DFT results

Mg3Y3RhAgAu (P-6); PBEsol+DMFT; Sommerfeld constant: 19.089 mJ/(mol K²)
Ga3 Ge1 (No. 194); DFT-r2SCAN; distance to the convex hull: 261 meV per atom; cohesive energy (E_coh): 2.84 eV per atom; N(EF): 0.40 per eV per atom; γ_bare: 3.80 mJ/(mol K²); theoretical density: 6.44 g/cm³
Rh3 Y5 (No. 130); DFT-r2SCAN; distance to the convex hull: 0.0 meV per atom; cohesive energy (E_coh): 5.35 eV per atom; N(EF): 0.67 per eV per atom; γ_bare: 12.64 mJ/(mol K²); theoretical density: 6.61 g/cm³
Al1 Ti6 V9 (No. 221), double counting: fixed, bands: pbesol, kelvin: 600; PBEsol+DMFT at 600 K with a fixed double counting; minimum of the magnetic-ion character at the VBM and at the CBM (DMFT, 0 if gapless or if the gap is set by a wide band): 0.00 %; electronic heat capacity coefficient by DMFT: 136 mJ/(mol K²)
NiCoFeO4 (Imma); r²SCAN+U; constant-volume heat capacity at 50 K: 9.1 J/(mol K); constant-volume heat capacity at 100 K: 37.8 J/(mol K); constant-volume heat capacity at 200 K: 95.2 J/(mol K); constant-volume heat capacity at 298 K: 128.1 J/(mol K); constant-volume heat capacity at 600 K: 160.3 J/(mol K); constant-volume heat capacity at 1000 K: 169.4 J/(mol K)
As1 Fr1 Hg1 (No. 194); r²SCAN+rVV10; distance to the convex hull: 0.0 meV per atom; N(EF): 0.03 per eV per atom; γ_bare: 0.24 mJ/(mol K²); theoretical density: 7.80 g/cm³; E_form (SOC): -0.441 eV per atom
Mn1 Si2, thin film exposing the (001) face, thickness ≈ 15 Å, Au substituted for the outermost Si; PBEsol+DMFT; Sommerfeld constant: 23.811 mJ/(mol K²)
Cu7Mn11O24 (P1); r²SCAN+U; distance to the convex hull: 24 meV per atom; N(EF): 0.06 per eV per atom; γ_bare: 5.9 mJ/(mol K²); theoretical density: 5.42 g/cm³
Ta5Cr (P4/mmm); PBEsol+DMFT; Sommerfeld constant: 20.220 mJ/(mol K²)
Sm2Tc2O7 (Fd-3m); DFT-r2SCAN; phonon entropy at 50 K: 16 J/(mol K); phonon entropy at 100 K: 57 J/(mol K); phonon entropy at 200 K: 147 J/(mol K); phonon entropy at 298 K: 224 J/(mol K); phonon entropy at 600 K: 392 J/(mol K); phonon entropy at 1000 K: 526 J/(mol K)
Ge3 Ir5 Sr1 (No. 176); PET-MAD, harmonic, at constant volume, on a structure that the potential relaxed and DFT didn't; MLIP harmonic CV(298 K): 213.3 J/(mol K)
In4 Pt1 Sc1 (No. 63); DFT-r2SCAN; distance to the convex hull: 78 meV per atom; cohesive energy (E_coh): 3.69 eV per atom; N(EF): 0.26 per eV per atom; γ_bare: 3.66 mJ/(mol K²); theoretical density: 8.68 g/cm³; E_form (SOC): -0.473 eV per atom
Bi1 La1 Pd1 (No. 216); DFT-r2SCAN; min. optical phonon freq. at Γ (imag. as negative): 99.35 cm-1; average linear thermal expansion coefficient at 300 K: 12.96 ×10⁻⁶ K⁻¹; Grüneisen parameter at 300 K: 2.020; isobaric heat capacity Cp at T = 300 K: 75.18 J/(mol K); S(298.15 K): 138.21 J/(mol K)
Ag1 Si3 Y2 (No. 69); DFT-r2SCAN; distance to the convex hull: 0.0 meV per atom; cohesive energy (E_coh): 4.86 eV per atom; N(EF): 0.25 per eV per atom; γ_bare: 3.54 mJ/(mol K²); theoretical density: 5.16 g/cm³
Al1 Nb1 W1 (No. 74); PBEsol+DMFT; Sommerfeld constant: 4.809 mJ/(mol K²)
Co2 Cu1 Ti1 (No. 123); DFT-r2SCAN; distance to the convex hull: 85 meV per atom; cohesive energy (E_coh): 4.63 eV per atom; N(EF): 0.34 per eV per atom; γ_bare: 3.20 mJ/(mol K²); theoretical density: 8.17 g/cm³
Au4 Mg1 Sc1 Zn2 (No. 166); DFT-r2SCAN; distance to the convex hull: 34 meV per atom; cohesive energy (E_coh): 3.32 eV per atom; N(EF): 0.34 per eV per atom; γ_bare: 6.32 mJ/(mol K²); theoretical density: 12.1 g/cm³; E_form (SOC): -0.533 eV per atom
Cu1 La1 Pt2 Sc1 (No. 119); DFT-r2SCAN; distance to the convex hull: 64 meV per atom; cohesive energy (E_coh): 5.62 eV per atom; N(EF): 0.47 per eV per atom; γ_bare: 5.50 mJ/(mol K²); theoretical density: 10.44 g/cm³; E_form (SOC): -0.951 eV per atom
Zr3Ti2Si3 (P63/mcm); DFT-r2SCAN; distance to the convex hull: 0.0 meV per atom; cohesive energy (E_coh): 5.95 eV per atom; N(EF): 0.40 per eV per atom; γ_bare: 7.60 mJ/(mol K²); theoretical density: 5.37 g/cm³
La1 Ti2 Zn9 (No. 166); DFT-r2SCAN; distance to the convex hull: 31 meV per atom; cohesive energy (E_coh): 2.50 eV per atom; N(EF): 0.36 per eV per atom; γ_bare: 10.2 mJ/(mol K²); theoretical density: 7.02 g/cm³
Ag1 Ti2 (No. 139); PBEsol+DMFT; Sommerfeld constant: 5.004 mJ/(mol K²)
amorphous Ta67Ba33 oxide; r²SCAN+rVV10 (remark: a learned potential made the glass); vibrational entropy S_vib at 300 K: 2.83 k_B per atom; vibrational zero-point energy: 65.2 meV per atom
F6 Ga1 Mo1 (No. 148); r²SCAN+U; constant-volume heat capacity at 50 K: 25.6 J/(mol K); constant-volume heat capacity at 100 K: 74.4 J/(mol K); constant-volume heat capacity at 200 K: 135.2 J/(mol K); constant-volume heat capacity at 298 K: 163.2 J/(mol K); constant-volume heat capacity at 600 K: 188.8 J/(mol K); constant-volume heat capacity at 1000 K: 195.2 J/(mol K)
Al1 Co5 (No. 123); PBEsol+DMFT; Sommerfeld constant: 73.26 mJ/(mol K²)